Calculated properties

Compound & Symmetry & System & Theory & Remark & Result \\
\hline
monoclinic Eu(SO$_{4}$)Cl & #14 & - & HSE06 & - & calculated bandgap energy 1.36 eV \\
cubic MgZnIn$_{2}$F$_{6}$ & #225 & - & r²SCAN & - & E above hull 83 meV atom⁻¹; cohesive energy of the solid 3.92 eV per atom; calculated density 5.24 g/cc \\
P63/mmc WB2(0001) on Cmcm Sr3Sn2O7(001) & - & - & r2SCAN+rVV10 & - & closest atomic contact across the interface 2.09 Å; interfacial dipole shift 1.33 eV \\
hexagonal NiCo$_{2}$Sn$_{2}$ & #187 & - & GGA-PBEsol & not the ground state & ΔH$_{f}$ -0.06 eV per atom \\
trigonal Nb$_{2}$CTeSe & #156 & - & r2SCAN+rVV10 & - & C-site V$_{zz}$ 0.21 ×10²¹ V/m²; (V$_{xx}$ − V$_{yy}$)/V$_{zz}$ at the C site 0.00; Te-site V$_{zz}$ -21.3 ×10²¹ V/m²; (V$_{xx}$ − V$_{yy}$)/V$_{zz}$ at the Te site 0.00; Se-site V$_{zz}$ -6.43 ×10²¹ V/m²; (V$_{xx}$ − V$_{yy}$)/V$_{zz}$ at the Se site 0.00 \\
tetragonal Ba$_{3}$LaAg$_{4}$ & #123 & - & r²SCAN & - & Ba 5p orbital occupancy per atom 6.0; occupied Ba 5p band centre relative to E$_{F}$ -14.40 eV; La 5d orbital occupancy per atom 2.4; occupied La 5d band centre relative to E$_{F}$ -1.73 eV; La 4f orbital occupancy per atom 0.1; occupied La 4f band centre relative to E$_{F}$ -1.75 eV \\
monoclinic LiYW$_{2}$O$_{8}$ & #13 & (0 1 0) surface, top layer 4 O, then Y, from the bulk band edges & r²SCAN & - & conduction band minimum below the vacuum level 3.77 eV \\
monolayer h-BN on 1T-TaSe2 & - & - & r2SCAN+rVV10 & - & unrelaxed work of separation W$_{sep}$ 0.270 J/m²; interfacial spacing 3.438 Å; WF of the contact 4.821 eV \\
Ac2RhBr & R-3m & - & r2SCAN+rVV10 & - & ΔH$_{f}$ -1.30 eV per atom \\
LaAuAl & C2/m & - & HSE06 & - & average volume per atom 25.4 Å3/atom \\
glassy Sn$_{18.2}$Al$_{11.3}$In$_{6.9}$O$_{63.6}$ & - & - & r2SCAN+rVV10 & a learned potential made the glass & mass density (ρ) 5.856 g/cc; modulus of elasticity in tension 136.431 GPa; average coordination number of the cations 5.523; mean bond distance 2.022 Å; formation energy -2.169 eV per atom \\
tetragonal Tl$_{4}$InSbCl$_{12}$ & #123 & - & r2SCAN+rVV10 & - & electron band mass 0.79 m₀ \\
tetragonal LaTi$_{2}$Si$_{4}$ & #139 & - & GGA-PBEsol & - & DOS near E$_{F}$ (about ±0.2 eV) 0.447 states/eV per atom \\
orthorhombic Ta$_{2}$WMo$_{2}$ & #42 & - & r2SCAN+SOC & - & DOS near E$_{F}$ (about ±0.4 eV) 0.603 states/eV per atom \\
rhombohedral Ba$_{2}$Sr(PO$_{4}$)$_{2}$ & #166 & positive charge carriers (holes) & HSE06 + SOC & - & Seebeck coefficient S at T = 900 K and doping concentration 1e+18 cm⁻³ 816 μV K⁻¹; Seebeck coefficient S at T = 900 K and doping concentration 1e+19 cm⁻³ 617 μV K⁻¹; Seebeck coefficient S at T = 900 K and doping concentration 1e+20 cm⁻³ 419 μV K⁻¹; Seebeck coefficient S at T = 900 K and doping concentration 1e+21 cm⁻³ 224 μV K⁻¹ \\
tetragonal Cu$_{2}$AuGeS$_{4}$ & #121 & - & r²SCAN & - & mean Bader basin volume V$_{Bader}$ of Cu 13.3 Å^3; mean Bader basin volume V$_{Bader}$ of Au 23.3 Å^3; mean Bader basin volume V$_{Bader}$ of Ge 13.4 Å^3; mean Bader basin volume V$_{Bader}$ of S 22.5 Å^3 \\